According to DFT-r2SCAN, Mg<sub>3</sub>AgIn<sub>4</sub> (C2/m, #12) has a reflectivity at 450 nm of 85 %, a reflectivity at 550 nm of 85 %, a reflectivity at 633 nm of 84 % and a reflectivity at 650 nm of 84 %. According to PBEsol+DMFT, Cs<sub>2</sub>InCrI<sub>6</sub> (Fm-3m, #225) (remark: not the ground state) has a maximum long-time d-shell magnetic moment in the paramagnetic phase of 3.613 μB and a largest instantaneous d-shell magnetic moment of 3.779 μB. According to DFT-r2SCAN, Ba<sub>2</sub>AgAu<sub>3</sub>Zn<sub>4</sub> (P-4m2, #115) has a reflectivity at 450 nm of 63 %, a reflectivity at 550 nm of 61 %, a reflectivity at 633 nm of 67 % and a reflectivity at 650 nm of 68 %. At the r²SCAN+rVV10 level, Na<sub>2</sub>MgGeBr<sub>6</sub> (R3, #146) shows a formation energy relative to the convex hull of 44 meV per atom, a cohesion energy of 3.06 eV atom⁻¹ and a density ρ of 3.74 g/cm^3. At the DFT-r2SCAN level, DyZnPO (R-3m, #166) (remark: 4f levels left out) shows a formation energy relative to the convex hull of 0.0 meV per atom and a density ρ of 6.98 g/cm^3. At the DFT-r2SCAN level, ZrMnSn (P6<sub>3</sub>/mmc, #194) shows an ε<sub>2</sub> at 0.5 eV excluding the intraband (Drude) term of 32, an ε<sub>2</sub> at 0.75 eV excluding the intraband (Drude) term of 32, an ε<sub>2</sub> at 1 eV excluding the intraband (Drude) term of 28, an ε<sub>2</sub> at 1.25 eV excluding the intraband (Drude) term of 21, an ε<sub>2</sub> at 1.5 eV excluding the intraband (Drude) term of 19 and an ε<sub>2</sub> at 2 eV excluding the intraband (Drude) term of 17. At the DFT-PBEsol level, Na<sub>3</sub>Cd<sub>2</sub>Cl<sub>7</sub> (I4/mmm, #139) shows a softest optical mode frequency at q = 0 (negative if unstable) of -92.85 cm-1, an average high-frequency dielectric constant of 3.055, a direction-averaged n(0) of 1.748 and an extraordinary minus ordinary refractive index of -0.022. According to r²SCAN + spin-orbit coupling, holes in the valence band of ordered Mg<sub>0.25</sub>Zn<sub>0.75</sub>O (Pmn2<sub>1</sub>, #31) has a S (600 K, doping 1e+18 cm⁻³) of 783 uV/K, a S (600 K, doping 1e+19 cm⁻³) of 585 uV/K, a S (600 K, doping 1e+20 cm⁻³) of 388 uV/K and a S (600 K, doping 1e+21 cm⁻³) of 200 uV/K.